Computed values

V2CuAl [I4/mmm] by r2SCAN => energy above hull 13 meV/atom, cohesive energy 4.45 eV/atom, states at Fermi level 0.50 per eV per atom, unenhanced Sommerfeld coefficient 4.72 mJ/(mol K²), density 5.95 g/cm³
Ta6Si5 [Ibam] by r2SCAN => energy above hull 91 meV/atom, cohesive energy 6.98 eV/atom, states at Fermi level 0.44 per eV per atom, unenhanced Sommerfeld coefficient 11.6 mJ/(mol K²), density 11.97 g/cm³, formation energy with spin-orbit coupling -0.525 eV/atom